First-principles data

Compound, System, Theory, Remark, Defect formation energy of the 0 charge state for E_F at the valence band edge [eV], Defect formation energy of the -1 charge state for E_F at the valence band edge [eV], Defect formation energy of the -2 charge state for E_F at the valence band edge [eV], Defect formation energy of the -3 charge state for E_F at the valence band edge [eV]
alpha-strontium cyanamide, "Mn dopant on a Sr site, Δμ at the growth limit of lowest defect ΔH_f", r²SCAN with HSE06 band edges, further charges may be stable, 1.64, 6.45, 11.23, 16.34